FeNi14As (space group P4/mmm) was studied in r2SCAN meta-GGA, where its states at the Fermi level equals 1.19 per eV per atom.

Within r2SCAN meta-GGA, ScRh3Zn2 (space group P-3m1, No. 164) is found to have a states at the Fermi level of 0.45 per eV per atom.

Nb4CoRu5 (space group C2/m, No. 12) was studied in r2SCAN meta-GGA, where its states at the Fermi level equals 0.42 per eV per atom.

Sr2MgReN4 (space group P2_1/m, No. 11) was studied in r2SCAN meta-GGA, where its states at the Fermi level equals 0.14 per eV per atom.

Within r2SCAN meta-GGA, La2Ru2GaSn (space group Cm) is found to have a states at the Fermi level of 0.69 per eV per atom.

Within r2SCAN meta-GGA, NdOsSi3 (space group I4mm, No. 107) is found to have a states at the Fermi level of 0.34 per eV per atom.

La3Ir3Zn2 (space group Cmcm, No. 63) was studied in r2SCAN meta-GGA, where its states at the Fermi level equals 0.54 per eV per atom.

Nb3Ni2Pt3 (space group Immm, No. 71) was studied in r2SCAN meta-GGA, where its states at the Fermi level equals 0.86 per eV per atom.

Within r2SCAN meta-GGA, Mg5Rh2AgBi2 (space group P4/mbm) is found to have a states at the Fermi level of 0.36 per eV per atom.

Within r²SCAN+rVV10, Ba3Bi2F (space group Cmcm) is found to have a states at the Fermi level of 0.24 per eV per atom.

RbNbSe3 (space group Cmc2_1, No. 36) was studied in r²SCAN+rVV10, where its states at the Fermi level equals 0.076 per eV per atom.

Sr3Cu4Sb4 (space group Immm, No. 71) was studied in r2SCAN meta-GGA, where its states at the Fermi level equals 0.14 per eV per atom.

Ta2Cr3Mn (space group R-3m) was studied in r2SCAN meta-GGA, where its states at the Fermi level equals 0.81 per eV per atom.

1T-MnSe2 was studied in r²SCAN+rVV10, where its states at the Fermi level equals 0.28 per eV per atom.

Within r²SCAN+rVV10, SrLaRh (space group R-3m, No. 166) is found to have a states at the Fermi level of 0.46 per eV per atom.

Sr2Mg17 (space group R-3m, No. 166) was studied in r2SCAN meta-GGA, where its states at the Fermi level equals 0.46 per eV per atom.

Within r2SCAN meta-GGA, NiCu6 (space group R-3m) is found to have a states at the Fermi level of 0.36 per eV per atom.

CuHg2InS4 (space group Pmn2_1, No. 31) was studied in r2SCAN meta-GGA, where its states at the Fermi level equals 0.003 per eV per atom.

Within r²SCAN+rVV10, La4GeS3 (space group I4/mmm, No. 139) is found to have a states at the Fermi level of 0.37 per eV per atom.

La2Au2Bi (space group P4/mbm, No. 127) was studied in r²SCAN+rVV10, where its states at the Fermi level equals 0.44 per eV per atom.

Pt6B (space group Fddd) was studied in r2SCAN meta-GGA, where its states at the Fermi level equals 0.98 per eV per atom.

BaCuGa2Si (space group Imm2, No. 44) was studied in r2SCAN meta-GGA, where its states at the Fermi level equals 0.29 per eV per atom.

Within r²SCAN+rVV10, HfSbSe4 (space group C2/m, No. 12) is found to have a states at the Fermi level of 0.33 per eV per atom.

CuAu2Zn6 (space group Immm, No. 71) was studied in r2SCAN meta-GGA, where its states at the Fermi level equals 0.29 per eV per atom.

Within r2SCAN meta-GGA, LaCeMg2Hg4 (space group R-3m, No. 166) is found to have a states at the Fermi level of 0.48 per eV per atom.

Within r2SCAN meta-GGA, Y3Mg3RhZn2 (space group P-62m, No. 189) is found to have a states at the Fermi level of 1.14 per eV per atom.

MgTaPd4 (space group C2/m, No. 12) was studied in r2SCAN meta-GGA, where its states at the Fermi level equals 0.48 per eV per atom.

Within r2SCAN meta-GGA, Ti3Nb3Ge2 (space group R32, No. 155) is found to have a states at the Fermi level of 1.17 per eV per atom.

LaPd2Au2Zn (space group Cmmm) was studied in r2SCAN meta-GGA, where its states at the Fermi level equals 0.42 per eV per atom.

Sc5Zn2Sb (space group I4/mcm) was studied in r2SCAN meta-GGA, where its states at the Fermi level equals 0.70 per eV per atom.

Within r²SCAN+rVV10, MnPt3Te8 (space group R-3m) is found to have a states at the Fermi level of 0.27 per eV per atom.

K3Pa3PuTe8 (space group R-3m, No. 166) was studied in r²SCAN+rVV10, where its states at the Fermi level equals 0.62 per eV per atom.